Calculated properties

- rhombohedral sodium indate in R-3m: r2SCAN meta-GGA unit-cell volume (hexagonal axes) 148.4 Å³, number of formula units Z 3
- monoclinic PuNiLaS4 in P21/m: r2SCAN meta-GGA unit-cell volume (Z = 2) 292.3 Å³, volume per atom 20.88 Å³
- orthorhombic Mg4H5F3 in Imm2: PBE+D3(BJ) unit-cell volume 251.8 Å³, number of atoms in the cell 24
- trigonal MoBaAsO6 in P-31c: r2SCAN meta-GGA unit-cell volume 261.6 Å³, number of formula units Z 2
- Ba3Cd2Sc2P2O5 in I4/mmm: r2SCAN meta-GGA unit-cell volume 511.8 Å³, number of atoms in the cell 28
- monoclinic InAl2Sc9N12 in C2/m: PET-OMat-S+D3(BJ) (machine-learned potential) unit-cell volume 521.0 Å³, number of formula units Z 2, volume per atom 10.85 Å³
- Rh4NiAg5 in P3m1: PET-OMat-S (machine-learned potential) unit-cell volume 155.5 Å³, number of formula units Z 1
- trigonal Cr2PI in P3m1: rev-vdW-DF2 unit-cell volume (4 atoms) 79.73 Å³, volume per atom 19.93 Å³
- Sr2PtO4 in Imma: PET-MAD-S 1.6 (machine-learned potential) unit-cell volume (Z = 4) 447.3 Å³
- zinc-blende beryllium selenide: PBEsol+D3(BJ) unit-cell volume 130.7 Å³, number of formula units Z 4
- beta-molybdenum disilicide: DFT (PBEsol) unit-cell volume (9 atoms) 119.4 Å³
- monoclinic Bi3AuPt in P21/m: PET-OMat-S (machine-learned potential) unit-cell volume (10 atoms) 270.4 Å³